| Formula | Space group | Functional | R(450 nm) [%] | R(550 nm) [%] | R(633 nm) [%] | R(650 nm) [%] |
|---|---|---|---|---|---|---|
| HfV$_{2}$Al$_{4}$ | No. 139 | r2SCAN meta-GGA | 47 | 54 | 53 | 53 |
| Ca4Ni2Ga3 | C2/m | r2SCAN meta-GGA | 50 | 55 | 57 | 58 |
| Sr$_{2}$IrGa | No. 160 | r2SCAN+rVV10 | 51 | 47 | 41 | 42 |
| NiRuAl$_{2}$ | No. 225 | r2SCAN meta-GGA | 45 | 47 | 50 | 50 |
| Sr$_{4}$Ga$_{2}$Bi$_{5}$ | No. 10 | r2SCAN+rVV10 | 49 | 49 | 46 | 44 |
| CaScIn$_{2}$ | No. 123 | r2SCAN meta-GGA | 53 | 55 | 52 | 52 |
| Dy$_{2}$ReC$_{2}$ | No. 62 | r2SCAN meta-GGA | 43 | 41 | 42 | 43 |
| NiRuRh | No. 44 | r2SCAN meta-GGA | 75 | 78 | 79 | 79 |
| Y$_{6}$SnSb$_{2}$Te$_{3}$ | No. 12 | r2SCAN+rVV10 | 34 | 34 | 33 | 33 |
| ScNbGe | No. 129 | r2SCAN meta-GGA | 53 | 50 | 52 | 53 |
| YMoRu | No. 74 | r2SCAN meta-GGA | 64 | 66 | 66 | 66 |
| ScNiGa | No. 12 | r2SCAN meta-GGA | 49 | 53 | 56 | 56 |
| AuNb$_{2}$S$_{6}$ | No. 12 | r2SCAN+rVV10 | 36 | 34 | 32 | 32 |
| Ca3CuSi3 | C2/m | r2SCAN meta-GGA | 47 | 43 | 40 | 39 |
| La4InGe2 | I-42d | r2SCAN meta-GGA | 45 | 49 | 48 | 48 |
| Zr$_{2}$CuAs$_{4}$ | No. 115 | r2SCAN meta-GGA | 49 | 54 | 56 | 58 |